Simulation summary

| Crystal | Symmetry | Theory | Remark | Result |
|---|---|---|---|---|
| orthorhombic lead zirconate (001) with a cubic BaNbO$_{3}$(100) overlayer | - | r²SCAN+rVV10 with HSE06 band edges | this method failed a lab check: a barrier's change between two metals on one substrate | barrier height Φ$_{Bn}$ 0.02 eV; barrier height Φ$_{Bp}$ 3.51 eV |
| Rb$_{2}$BaCeS$_{4}$ | Imma, no. 74 | r²SCAN+rVV10 shifted to the HSE06 gap | - | n(0) 2.19; electronic dielectric constant 4.79; 589 nm refractive index 2.51; zero-frequency electronic birefringence Δn(0) 0.168; birefringence (λ = 589 nm) 0.335; energy at which direct absorption first reaches 1 per micrometre 2.17 eV |